CaLaO(BO3) in Pnma, No. 62, at T = 300 K by r²SCAN → cubic-to-harmonic force ratio in percent at classical thermal displacements 14
half-Heusler TiPtGe(100) surface, Pt termination above TiGe, from the bulk band edges by HSE06 → surface ionisation energy 5.29 eV